First-principles data

At the r2SCAN meta-GGA level, Y3Pd2Si3 (#63) shows a thermal expansion at 300 K (a) of 6.9 ppm/K, a thermal expansion at 300 K (b) of 13.0 ppm/K and a thermal expansion at 300 K (c) of 17.6 ppm/K.
At the r2SCAN meta-GGA level, Sc3S (#63) shows a thermal expansion at 300 K (a) of 8.9 ppm/K, a thermal expansion at 300 K (b) of 9.4 ppm/K and a thermal expansion at 300 K (c) of 18.7 ppm/K.
According to r2SCAN meta-GGA, FeB4 (#58) has a thermal expansion at 300 K (a) of 12.7 ppm/K, a thermal expansion at 300 K (b) of 3.5 ppm/K and a thermal expansion at 300 K (c) of 2.2 ppm/K.
In experiments on Zr (P63/mmc), the linear thermal expansion coefficient is 5.7 10⁻⁶/K (α, single crystal, in the basal plane) and the linear thermal expansion coefficient is 6.389 10⁻⁶/K (along c, 293 K). According to r2SCAN meta-GGA, α-Zr (P63/mmc) has a thermal expansion at 300 K (a) of 5.5 ppm/K, a thermal expansion at 300 K (b) of 5.5 ppm/K and a thermal expansion at 300 K (c) of 7.2 ppm/K.